First-principles data

According to r2SCAN meta-GGA, alpha-quartz germanium oxide has a unit cell volume (Z = 3) of 122.3 Å³.
According to DFT-LDA, hexagonal LaCu2 (#191) has a unit cell volume (3 atoms) of 57.59 Å³.